DFT results

Crystal  Space group  Method  C_V at 50 K [J/(mol K)]  C_V at 100 K [J/(mol K)]  C_V at 200 K [J/(mol K)]  C_V at 298 K [J/(mol K)]  C_V at 600 K [J/(mol K)]  C_V at 1000 K [J/(mol K)]  observed
ScCuGe  P-62m, No. 189  DFT (r2SCAN)  17.1  44.7  64.8  69.9  73.5  74.4  -
K3GeO3(NH2)  P-1, No. 2  DFT (r2SCAN)  47  101  150  176  211  226  -
Ag2Ga2Se3S  C2, No. 5  DFT (r2SCAN)  78.4  134.4  176.8  188.0  196.8  198.4  -
Ca5Pt2  C2/c  DFT (r2SCAN)  73.5  130.9  161.0  168.0  172.9  174.3  -
RbSmSe2  R-3m, No. 166  r2SCAN+rVV10  47.6  80.0  94.0  97.2  99.2  99.6  -
K5AuO2I2  Pbam  r2SCAN+rVV10  109  179  221  234  245  248  -
Hf6ON  R-3, No. 148  DFT (r2SCAN)  59.2  116.8  160.0  177.6  193.6  197.6  -
LaHfSbO6  P312  DFT (r2SCAN)  33.3  75.6  137.7  172.8  208.8  218.7  -
ScPSe2S2  P-1, No. 2  r2SCAN+rVV10  37.2  78.6  117.0  132.0  144.6  147.6  -
AuGaO2  R-3m, No. 166  DFT (r2SCAN)  18.0  36.8  64.4  79.2  93.6  97.6  -
orthorhombic KCdF3  Pnma, No. 62  DFT (r2SCAN)  37.5  74.5  104.5  114.0  122.0  123.5  -
Ba4Ir3O10  Cmce, No. 64  DFT (r2SCAN)  95  189  296  350  401  415  -
BaZn2Sn2  P4/nmm, No. 129  DFT (r2SCAN)  65.0  102.5  118.5  122.0  124.0  124.5  -
Cu2GeS3  Cmc2_1, No. 36  DFT (r2SCAN)  38.4  79.8  121.2  135.6  145.8  148.2  Cu2GeS3 (high-temperature, F-43m): heat capacity = 151 J/(mol K) (300 K)
CrBe12  I4/mmm  DFT (r2SCAN)  4  35  133  204  285  309  -
YBiNi2O6  R3, No. 146  r2SCAN+U  27  79  159  199  235  244  -